Rb$_{3}$SbS$_{3}$ in #198 by r2SCAN and r2SCAN+rVV10 → clamped-ion dielectric permittivity ε(∞) 3.54, lattice contribution to the static dielectric constant 4.00, n 1.88, n$_{max}$ − n$_{min}$ 0.000, reflectivity below the band gap 0.094, α$_{e}$ 25.5 Å³ per formula unit
BaAu$_{2}$S$_{2}$ in #141 by HSE → clamped-ion dielectric permittivity ε(∞) 5.57, n 2.36, n$_{max}$ − n$_{min}$ 0.014, reflectivity below the band gap 0.164, α$_{e}$ 19.0 Å³ per formula unit